DFT results

| Formula | Space group | System | Theory | Remark | Result | experiment |
|---|---|---|---|---|---|---|
| ZnAl₃ | I4/mmm | - | PBEsol | - | lowest ω_opt(Γ) (< 0 if imaginary) 134.9 cm⁻¹; e-ph resistivity at 300 K (I ∥ ab) 3.523 uOhm cm; phonon contribution to the c-axis resistivity at 300 K 3.772 uOhm cm; electron-phonon coupling strength λ 0.494; average distance an electron travels between collisions at 300 K 16.01 nm | - |
| SrCa3Sn2O8 | Pm | - | PBEsol | - | mean electronic dielectric constant ε∞ 4.023; direction-averaged n(0) 2.006 | - |
| RbK2AlSb2 | Ibam | - | r²SCAN+rVV10 | - | energy above the convex hull 19 meV/atom; cohesion energy 2.55 eV atom⁻¹; ρ_calc 3.12 g/cm^3; spin-orbit-corrected formation energy per atom -0.549 eV atom⁻¹ | - |
| corundum-type Mg₄Ta₂O₉ | P3̄c1 | - | revPBE | - | highest Γ phonon frequency (with NAC) 776 cm⁻¹ | - |
| V₅GaSi₂ | I4/mcm | - | r2SCAN | - | density of states at the Fermi energy 0.76 per eV per atom | - |
| La₅YGe₄ | P4/mmm | - | r2SCAN | - | E_f -0.62 eV atom⁻¹ | - |
| Au₃Sn₂Sb | C2/c | (110) slab, 13.1 Å slab | r²SCAN+D3(BJ)-ATM | doubtful | DOS near EF (about ±0.2 eV) 0.422 states/eV per atom | - |
| BaSnS2 | Pmc21 | - | r²SCAN+rVV10 | - | DOS effective mass md* of the conduction band 0.35 mₑ; effective density of states at the conduction band edge at 300 K 5.3e+18 cm^-3; spacing of the two lowest CBs 0.34 eV; hole effective mass 0.44 mₑ; density of states effective mass of holes 0.44 mₑ; effective valence band density of states (300 K) 7.3e+18 cm^-3 | - |
| Mn₂PtGa | P4/mmm | - | r2SCAN | - | maximum spin moment within an atomic sphere 3.84 μB; energy of the lowest competing magnetic order relative to the lowest altermagnetic order -195 meV per magnetic atom | - |
| Y8P3OSe4 | R-3m | - | r2SCAN | - | nearest-neighbour bond length d(Y–O) 2.63 Å; nearest-neighbour bond length d(Y–P) 2.73 Å; nearest-neighbour bond length d(Y–Se) 2.91 Å | - |
| magnesium gallate (MgGa₂O₄) | R3m | - | r2SCAN | - | mean electronic dielectric constant ε∞ 3.557; direction-averaged n(0) 1.886; optical birefringence (extraordinary minus ordinary) -0.036 | MgGa2O4 (spinel, Fd-3m): refractive index 2 (single crystal, at 300 nm, ellipsometry) |
| SrPdO3 | Pnma | - | r²SCAN shifted to the HSE06 gap | - | long-wavelength limit of the optical refractive index n∞ 3.76; high-frequency dielectric constant 14.2; real part of the complex refractive index at 589 nm 4.54; long-wavelength birefringence 0.033; optical anisotropy Δn (589 nm) 0.111; photon energy at which the direct absorption coefficient reaches 1 μm⁻¹ 1.33 eV | - |